First-principles data

HSE06 gives interstitial H in ErMoO4F [P21/c] (remark: 4f levels left out) a trap level E_t − E_v (+/0) of 3.62 eV and a trap depth E_c − E_t (+/0) of 1.62 eV.

PBE0 predicts that a Mg–vacancy defect pair (MgAl–VAl) in θ-alumina (remark: Mg_Al–v_Al(-3) may not be converged; Mg_Al–v_Al can rearrange into a lower defect) has a trap level E_t − E_v (2-/3-) of 2.54 eV.

r2SCAN with HSE06 band edges predicts that the H interstitial (H(i)) in tetragonal AlSr2BaO4F [I4/mcm, no. 140] has a trap level E_t − E_v (+/-) of 4.07 eV and a trap depth E_c − E_t (+/-) of 2.04 eV.

DD-RSH-CAM predicts that a La dopant on a Hg site (LaHg) in tetragonal Sn2HgMgP4 [I-4, no. 82] has a trap level E_t − E_v (+/0) of 1.38 eV and a trap depth E_c − E_t (+/0) of 0.00 eV.

r2SCAN predicts that an Al–Si defect pair (AlHf–SiHf) in monoclinic hafnium oxide [P2_1/c, no. 14] (remark: some electrons of Al_Hf–Si_Hf(-3) may be the host's own) has a trap level E_t − E_v (-/3-) of 4.48 eV.

DD-RSH-CAM predicts that N on S's site in BiCdS2Br [C2/m] (site 4i at 0.08 0 0.76) has a trap level E_t − E_v (0/-) of 0.33 eV and a trap depth E_c − E_t (0/-) of 2.54 eV.

r2SCAN with HSE06 band edges predicts that the H interstitial (H(i)) in monoclinic lead fluoride sulfate [C2/c, no. 15] has a trap level E_t − E_v (+/-) of 3.17 eV and a trap depth E_c − E_t (+/-) of 1.88 eV.

r2SCAN with HSE06 band edges predicts that Mg on Al's site in InAl2P3 [Cc] (site 4a at 0.0 0.25 0.5) has a trap level E_t − E_v (0/-) of 0.07 eV and a trap depth E_c − E_t (0/-) of 2.25 eV.

r2SCAN with HSE06 band edges gives a S dopant on a P site (SP) in monoclinic Al2Sr3P4 [C2/c, no. 15] (site 8f at 0.16 0.08 0.58) a trap level E_t − E_v (+/0) of 1.93 eV and a trap depth E_c − E_t (+/0) of 0.04 eV.

HSE06 gives a F dopant on an O site (FO) in monoclinic W2Sr3O9 [C2/c, no. 15] (site 8f at 0.12 0.48 0.91) (remark: further charges may be stable) a trap level E_t − E_v (+/0) of 3.84 eV and a trap depth E_c − E_t (+/0) of 0.46 eV.

DD-RSH-CAM gives a Rb-on-Sr antisite (RbSr) in monoclinic ThSrRb2S4 [P2/m, no. 10] (remark: further charges may be stable) a trap level E_t − E_v (+/-) of 1.03 eV and a trap depth E_c − E_t (+/-) of 3.01 eV.

HSE06 predicts that a Mg dopant on a Na site (MgNa) in trigonal Cd2Na14O9 [P-3, no. 147] (site 6g at 0.04 0.36 0.09) has a trap level E_t − E_v (+/0) of 2.79 eV and a trap depth E_c − E_t (+/0) of 0.09 eV.

r2SCAN with HSE06 band edges gives Sn on Bi's site in HoPdBi [F-43m] (remark: Its formation energy is below zero at every Fermi level, so either the crystal takes up this defect in bulk, or a competing phase that would limit it isn't listed; 4f levels left out) a trap level E_t − E_v (0/-) of 0.01 eV and a trap depth E_c − E_t (0/-) of 0.13 eV.

r2SCAN with HSE06 band edges predicts that Cl on O's site in rhombohedral Ca3SiO5 [R3m] (site 3a at 0 0 0.83) (remark: further charges may be stable; The perfect crystal gains by a distortion that a defect or a carrier set off in another calculation, so it is probably unstable at 0 K, and these numbers are for the undistorted form) has a trap level E_t − E_v (+/0) of 4.75 eV and a trap depth E_c − E_t (+/0) of 0.07 eV.

DD-RSH-CAM predicts that a Li-on-Al antisite (LiAl) in alpha-pentalithium aluminate has a trap level E_t − E_v (-/2-) of 4.30 eV and a trap depth E_c − E_t (-/2-) of 4.82 eV.

r2SCAN gives the Na interstitial (Na(i)) in a-HfSiO4 (mean over sites) (remark: the same calculation in HSE06 failed its lab check; a learned potential made the glass) a trap level E_t − E_v (+/0) of 4.21 eV.